Calculations on Bi3SbSe2Te4 in Pm (+1% biaxial strain in the (010) plane) with HSE06+D3 yield a longest distance from Se to its first shell of neighbours of 3.135 Å.